DFT results

| crystal | symmetry | functional | result |
|---|---|---|---|
| La$_{2}$ScSbO$_{7}$ | Imma, orthorhombic | DFT (r2SCAN) | root-mean-square displacement of lanthanum atoms along a at 298 K 0.074 Å; rms displacement u$_{rms}$ of La along [010] at T = 298 K 0.075 Å; square root of the c-axis mean-square displacement (MSD) of La at 298 K 0.076 Å; root-mean-square displacement of scandium atoms along a at 298 K 0.067 Å; rms displacement u$_{rms}$ of Sc along [010] at T = 298 K 0.064 Å; square root of the c-axis mean-square displacement (MSD) of Sc at 298 K 0.063 Å |
| BaNiSn$_{3}$ | I4mm, tetragonal | DFT (r2SCAN) | square root of the c-axis mean-square displacement (MSD) of Ba at 298 K 0.100 Å; rms thermal displacement of Ba atoms normal to the c axis at 298 K 0.097 Å; square root of the c-axis mean-square displacement (MSD) of Ni at 298 K 0.089 Å; rms thermal displacement of Ni atoms normal to the c axis at 298 K 0.095 Å; square root of the c-axis mean-square displacement (MSD) of Sn at 298 K 0.092 Å; rms thermal displacement of Sn atoms normal to the c axis at 298 K 0.095 Å |
| Pb$_{4}$Cu(SO$_{4}$)$_{2}$(OH)$_{6}$ | P$\bar{1}$, triclinic | DFT (r2SCAN) | root-mean-square displacement of lead atoms along a at 298 K 0.122 Å; rms displacement u$_{rms}$ of Pb along [010] at T = 298 K 0.114 Å; square root of the c-axis mean-square displacement (MSD) of Pb at 298 K 0.110 Å; root-mean-square displacement of copper atoms along a at 298 K 0.102 Å; rms displacement u$_{rms}$ of Cu along [010] at T = 298 K 0.114 Å; square root of the c-axis mean-square displacement (MSD) of Cu at 298 K 0.118 Å |
| Zn$_{2}$SiF$_{8}$ | C2/m, monoclinic | DFT (r2SCAN) | root-mean-square displacement of fluorine atoms along a at 298 K 0.102 Å; rms displacement u$_{rms}$ of F along [010] at T = 298 K 0.110 Å; square root of the c-axis mean-square displacement (MSD) of F at 298 K 0.106 Å |
| InWO$_{2}$ | C2/m, monoclinic | r2SCAN+U | root-mean-square displacement of indium atoms along a at 298 K 0.122 Å; rms displacement u$_{rms}$ of In along [010] at T = 298 K 0.141 Å; square root of the c-axis mean-square displacement (MSD) of In at 298 K 0.085 Å; root-mean-square displacement of tungsten atoms along a at 298 K 0.086 Å; rms displacement u$_{rms}$ of W along [010] at T = 298 K 0.069 Å; square root of the c-axis mean-square displacement (MSD) of W at 298 K 0.070 Å |
| La3MoO6 | R-3 | r2SCAN+U | square root of the c-axis mean-square displacement (MSD) of La at 298 K 0.082 Å; rms thermal displacement of La atoms normal to the c axis at 298 K 0.070 Å; square root of the c-axis mean-square displacement (MSD) of Mo at 298 K 0.071 Å; rms thermal displacement of Mo atoms normal to the c axis at 298 K 0.063 Å; square root of the c-axis mean-square displacement (MSD) of O at 298 K 0.098 Å; rms thermal displacement of O atoms normal to the c axis at 298 K 0.086 Å |
| monoclinic Nb6C5 | C2/m | DFT (r2SCAN) | root-mean-square displacement of niobium atoms along a at 298 K 0.050 Å; rms displacement u$_{rms}$ of Nb along [010] at T = 298 K 0.050 Å; square root of the c-axis mean-square displacement (MSD) of Nb at 298 K 0.049 Å; root-mean-square displacement of carbon atoms along a at 298 K 0.059 Å; rms displacement u$_{rms}$ of C along [010] at T = 298 K 0.059 Å; square root of the c-axis mean-square displacement (MSD) of C at 298 K 0.059 Å |
| CrGeSbO6 | P42nm | r2SCAN+U | square root of the c-axis mean-square displacement (MSD) of O at 298 K 0.057 Å; rms thermal displacement of O atoms normal to the c axis at 298 K 0.070 Å |
| Rb$_{2}$(N$_{3}$)I | P4/mbm, tetragonal | r2SCAN+rVV10 | square root of the c-axis mean-square displacement (MSD) of Rb at 298 K 0.145 Å; rms thermal displacement of Rb atoms normal to the c axis at 298 K 0.153 Å; square root of the c-axis mean-square displacement (MSD) of N at 298 K 0.165 Å; rms thermal displacement of N atoms normal to the c axis at 298 K 0.144 Å; square root of the c-axis mean-square displacement (MSD) of I at 298 K 0.153 Å; rms thermal displacement of I atoms normal to the c axis at 298 K 0.142 Å |
| Ba1 O7 V2 Zn1 | P21/c | DFT (r2SCAN) | root-mean-square displacement of barium atoms along a at 298 K 0.136 Å; rms displacement u$_{rms}$ of Ba along [010] at T = 298 K 0.095 Å; square root of the c-axis mean-square displacement (MSD) of Ba at 298 K 0.110 Å; root-mean-square displacement of zinc atoms along a at 298 K 0.103 Å; rms displacement u$_{rms}$ of Zn along [010] at T = 298 K 0.112 Å; square root of the c-axis mean-square displacement (MSD) of Zn at 298 K 0.105 Å |
| ScTaP | Pnma | DFT (r2SCAN) | root-mean-square displacement of phosphorus atoms along a at 298 K 0.066 Å; rms displacement u$_{rms}$ of P along [010] at T = 298 K 0.060 Å; square root of the c-axis mean-square displacement (MSD) of P at 298 K 0.067 Å |
| Ca6Se5S | C2/m | r2SCAN+rVV10 | root-mean-square displacement of calcium atoms along a at 298 K 0.094 Å; rms displacement u$_{rms}$ of Ca along [010] at T = 298 K 0.094 Å; square root of the c-axis mean-square displacement (MSD) of Ca at 298 K 0.094 Å; root-mean-square displacement of selenium atoms along a at 298 K 0.088 Å; rms displacement u$_{rms}$ of Se along [010] at T = 298 K 0.088 Å; square root of the c-axis mean-square displacement (MSD) of Se at 298 K 0.088 Å |
| columbite-type manganese tantalate | - | r2SCAN+U | root-mean-square displacement of manganese atoms along a at 298 K 0.078 Å; rms displacement u$_{rms}$ of Mn along [010] at T = 298 K 0.082 Å; square root of the c-axis mean-square displacement (MSD) of Mn at 298 K 0.076 Å; root-mean-square displacement of tantalum atoms along a at 298 K 0.060 Å; rms displacement u$_{rms}$ of Ta along [010] at T = 298 K 0.061 Å; square root of the c-axis mean-square displacement (MSD) of Ta at 298 K 0.056 Å |
| K$_{3}$Ca$_{2}$RuO$_{6}$ | C2/m, monoclinic | DFT (r2SCAN) | root-mean-square displacement of potassium atoms along a at 298 K 0.115 Å; rms displacement u$_{rms}$ of K along [010] at T = 298 K 0.107 Å; square root of the c-axis mean-square displacement (MSD) of K at 298 K 0.104 Å; root-mean-square displacement of calcium atoms along a at 298 K 0.073 Å; rms displacement u$_{rms}$ of Ca along [010] at T = 298 K 0.073 Å; square root of the c-axis mean-square displacement (MSD) of Ca at 298 K 0.083 Å |
| BeSeO$_{3}$·H$_{2}$O | P2$_{1}$2$_{1}$2$_{1}$, orthorhombic | DFT (r2SCAN) | root-mean-square displacement of selenium atoms along a at 298 K 0.091 Å; rms displacement u$_{rms}$ of Se along [010] at T = 298 K 0.088 Å; square root of the c-axis mean-square displacement (MSD) of Se at 298 K 0.094 Å; root-mean-square displacement of oxygen atoms along a at 298 K 0.126 Å; rms displacement u$_{rms}$ of O along [010] at T = 298 K 0.110 Å; square root of the c-axis mean-square displacement (MSD) of O at 298 K 0.114 Å |
| YBiCu2O2S2 | P4mm, tetragonal | DFT (r2SCAN) | square root of the c-axis mean-square displacement (MSD) of Y at 298 K 0.083 Å; rms thermal displacement of Y atoms normal to the c axis at 298 K 0.076 Å; square root of the c-axis mean-square displacement (MSD) of Bi at 298 K 0.081 Å; rms thermal displacement of Bi atoms normal to the c axis at 298 K 0.081 Å; square root of the c-axis mean-square displacement (MSD) of Cu at 298 K 0.142 Å; rms thermal displacement of Cu atoms normal to the c axis at 298 K 0.143 Å |